Simulation summary

Q: What does SCAN give for KLaSn2O6 [P4/mmm] (-2.4% uniaxial strain along [100])?
A: The volume is 13.2 Å³ per atom.

Task: estimate the HSE06+D3 result for C$_2$H$_5$N$_{11}$O$_2$ [P-1, no. 2].
Answer: longest distance from N to its first shell of neighbours 1.349 Å

Task: estimate the LDA result for B$_2$CTe [I-42d, no. 122].
Answer: bulk modulus 183 GPa

Task: estimate the r2SCAN with HSE06 band edges result for the As vacancy in CdAl$_4$As$_4$Se [R3m, no. 160] (site 3a at 0 0 0.05, in the growth that favours it most) (remark: further charges may be stable).
Answer: formation energy with Fermi level at valence band top (charge +3) 1.06 eV, formation energy with Fermi level at valence band top (charge +2) 1.68 eV, formation energy with Fermi level at valence band top (charge +1) 1.62 eV, formation energy with Fermi level at valence band top (charge 0) 2.77 eV, formation energy with Fermi level at valence band top (charge -1) 4.37 eV and formation energy with Fermi level at valence band top (charge -2) 6.71 eV

Q: What does HSE06 give for NaPbScF6 [P-31c]?
A: The calculated least direct gap is 6.67 eV, the calculated band gap with spin-orbit coupling is 6.11 eV and the calculated least direct gap with spin-orbit coupling is 6.11 eV.

Q: What does r2SCAN give for La$_4$Ti$_9$Si$_4$O$_{30}$ [C2/m, no. 12]?
A: The bulk modulus is 150 GPa.

Q: What does r2SCAN give for ordered Al$_{0.6}$Ga$_{0.4}$Sb$_{0.4}$As$_{0.6}$ [Cm, no. 8] (+0.5% biaxial strain in the (001) plane)?
A: The lowest optical phonon at the zone centre (negative if imaginary) is 57.32 cm⁻¹.

Task: estimate the r2SCAN+U+rVV10 result for KAgMoBr$_6$ [C2/c, no. 15].
Answer: net magnetic moment 0.00 μB per atom

Q: What does r2SCAN+rVV10 give for half-Heusler LiMgP [F-43m, no. 216]?
A: The density is 1.94 g/cm³, the energy above competing phases is -91 meV/atom and the cohesive energy is 3.22 eV/atom.

Task: estimate the r2SCAN result for Na$_2$Th$_8$(CN$_2$)$_5$N$_8$ [R-3m, no. 166].
Answer: formation energy -1.33 eV per atom

Q: What does HSE06 give for the (10-10) surface of Mn3Rh2Pt [P-3m1] (3.7 Å film)?
A: The work function is 4.28 eV.

Q: What does r2SCAN with HSE06's shift give for a-Se$_{0.81}$Ge$_{0.11}$Ga$_{0.08}$ (remark: a learned potential made the glass)?
A: The refractive index at 1550 nm is 2.589.